DFT results

1. GeBi2Te4 on CdPSe3: r2SCAN+rVV10 with HSE06 band edges conduction band offset of GeBi₂Te₄ with respect to CdPSe₃ -0.829 eV
2. WSTe on PtSTe: r2SCAN+rVV10 with HSE06 band edges conduction band offset of WSTe with respect to PtSTe 0.683 eV
3. 2D heterostructure SnSb₂Te₄/InSe: r2SCAN+rVV10 with HSE06 band edges conduction band offset of SnSb₂Te₄ with respect to InSe -0.377 eV
4. 2D heterostructure HfSe₂/PtSe₂: r2SCAN+rVV10 with HSE06 band edges conduction band offset of HfSe₂ with respect to PtSe₂ -0.622 eV
5. PtSTe on PtTe2: r2SCAN+rVV10 with HSE06 band edges conduction band offset of PtSTe with respect to PtTe₂ 0.0767 eV